Simulation summary

Crystal  Space group  Functional  Result
Ga2SeTe  Cm  PBE+D3(BJ)  conventional cell volume 654.2 Å³; number of formula units Z 6; volume per atom 27.26 Å³
BiCaF5  P21/c  r2SCAN meta-GGA  volume of the unit cell (28 atoms) 414.1 Å³; volume per atom 14.79 Å³
RbMg4P2As  P4/mmm  r2SCAN meta-GGA  unit-cell volume (8 atoms) 200.7 Å³
TiNiGe  Pnma  MACE-MPA-0+D3(BJ) (machine-learned potential)  unit cell volume (Z = 4) 163.3 Å³
BeCd4Se5  I-4  r2SCAN meta-GGA  unit cell volume 519.5 Å³; number of atoms in the cell 20; volume per atom 25.98 Å³
Al8CaCu6O24Pb  Pm-3  r2SCAN meta-GGA  cell volume V (40 atoms) 360.0 Å³
CuAlSeS  I212121  r2SCAN+rVV10  unit-cell volume 314.9 Å³; number of formula units Z 4; volume per atom 19.68 Å³
malayaite (CaO5SiSn)  -  r2SCAN meta-GGA  volume of the conventional unit cell (Z = 4) 392.0 Å³; volume per atom 12.25 Å³
Ta2GaC  R-3m  DFT (PBEsol)  volume of the conventional unit cell (hexagonal axes, 12 atoms) 169.9 Å³
CGe3Ti4  P-43m  DFT (PBEsol)  conventional cell volume (8 atoms) 161.4 Å³; volume per atom 20.18 Å³
K(F2)2(HF2)  C2/m  r2SCAN meta-GGA  volume of the unit cell 241.3 Å³; number of atoms in the cell 16
Ir5RhTi2  I4/mmm  r2SCAN meta-GGA  unit cell volume (Z = 2) 228.7 Å³; volume per atom 14.29 Å³
HfPtSe4  P2/m  vdW-DF2  volume of the conventional unit cell (6 atoms) 157.1 Å³
AlIr6Zn5  Immm  DFT (PBEsol)  unit cell volume 320.9 Å³; number of formula units Z 2
AgBr3Fr4  Cmmm  r2SCANh  cell volume V 851.4 Å³; number of atoms in the cell 16
S6Sn5  C2/m  r2SCAN+rVV10  volume of the unit cell (Z = 2) 534.6 Å³; volume per atom 24.30 Å³